## Sc4RhAu2Ga in R-3m
DFT-r2SCAN results
energy of formation: -0.86 eV/atom

## La3SbO7 in Cmcm
DFT-r2SCAN results
rms displacement at 298 K (O, a): 0.100 Å
rms displacement at 298 K (O, b): 0.090 Å
rms displacement at 298 K (O, c): 0.081 Å

## Ni7SnAs2 in I4/mmm
DFT-r2SCAN results
volume: 12.9 Å³/atom

## Cs2LiCrH6 in P-3m1
DFT-r2SCAN results
electron density of states mass: 2.6 m_e
effective density of conduction states at 300 K: 1e+20 per cm³
distance to the next conduction band of its spin: 0.14 eV
hole density of states mass: 34 m_e
effective density of valence states at 300 K: 5e+21 per cm³
distance to the next valence band of its spin: 0.00 eV

## cubic AgCl(111) on α-SrUO4(01-12)
r2SCAN+rVV10 with HSE06 band edges results
valence offset (film less substrate): 1.28 eV
conduction offset (film less substrate): 0.278 eV

## Fe2OF3 in Cmcm
r2SCAN+U results
net moment: 0.17 μB/atom

## NdFe2Si2 in I4/mmm
DFT-r2SCAN results
energy of formation: -0.52 eV/atom

## ordered Ga0.2Al0.8N in Immm
DFT-PBEsol results
lowest optical phonon at the zone centre (negative if imaginary): 166.6 cm⁻¹
mean electronic relative permittivity: 5.612
mean lattice thermal conductivity at 300 K: 27.97 W/(m K)
mean lattice thermal conductivity at 300 K with a single isotope of each element: 28.12 W/(m K)
long-wavelength refractive index (mean over directions): 2.369

## BaZn2Sn2 in P4/nmm
DFT-r2SCAN results
mean on site force constant (Ba): 58 N/m
mean on site force constant (Zn): 57 N/m
mean on site force constant (Sn): 85 N/m

## Zr3B4 in Immm, (010) facet, 8.8 Å thick
DFT-r2SCAN results
density of states within about 0.2 eV of the Fermi level: 0.456 states/eV per atom

## HfFeAs in P-62m
WC results
remark: not the ground state
calculated band gap: 0.00 eV

## Ca2IrAlO6 in C2/m
DFT-HSE06 results
largest spin moment on one atom: 1.216 μB

## Nb2SiTe4 in P21/c, antimony-on-tellurium substitution (Sb(Te)), Wyck. 4e, frac. coords [0.44, 0.02, 0.62]
r2SCAN+rVV10 with HSE06 band edges results
unpaired electrons (charge 0): 1
unpaired electrons (charge -1): 0.00

## GdLuO3 in Pnma
DFT-r2SCAN results
bulk modulus: 160 GPa

## Ba4PdAu3 in Pmm2
DFT-r2SCAN results
states at the Fermi level: 0.69 per eV per atom

## melt-quenched amorphous Al0.66Nb0.27Hf0.07O1.81
r2SCAN+rVV10 results
remark: a learned potential made the glass
electronic dielectric constant: 3.69
static dielectric constant: 15.3

## CrSnSe3 in P21/m, at 300 K
r2SCAN+rVV10 results
frequency below which heat is carried in 100 nm grains (50%): 49 cm-1
frequency below which heat is carried in 100 nm grains (90%): 113 cm-1

## TiMn7Ge4 in C2/m
DFT (LDA) results
calculated band gap: 0.00 eV

## SrZrCu4Al2 in P-6m2
DFT-r2SCAN results
mean Bader charge (Sr): 1.30 e
mean Bader charge (Zr): 1.48 e
mean Bader charge (Cu): -1.21 e
mean Bader charge (Al): 1.02 e

## Li3LaSe3 in R-3
DFT-r2SCAN results
mean electron mass: 1.40 m_e

## TmPtSi in Pnma
DFT-r2SCAN results
interband ε2 (0.5 eV): 35
interband ε2 (0.75 eV): 23
interband ε2 (1 eV): 18
interband ε2 (1.25 eV): 16
interband ε2 (1.5 eV): 20
interband ε2 (2 eV): 14

## monoclinic HfO2 in P21/c, Sc on Hf's site next to Y on Hf's site
DFT-r2SCAN results
binding energy (positive if they attract) (Sc_Hf(-1) + Y_Hf(-1) → Sc_Hf–Y_Hf(-2)): -0.16 eV

## Tl2TeOF4 in Cmcm
r2SCAN+rVV10 results
calculated least direct gap with spin-orbit coupling: 3.74 eV

## Rb2CuAgZn2Se4 in C2/m, -2.4% axial strain in the [100] direction
DFT-PBEsol results
lowest optical phonon at the zone centre (negative if imaginary): 16.24 cm⁻¹
mean electronic relative permittivity: 5.880
long-wavelength refractive index (mean over directions): 2.425